{"compound": "ZrOSe", "space_group": "F-43m", "method": "DFT (PBEsol)", "unit cell volume [Å³]": 208.3, "number of atoms in the cell": 12}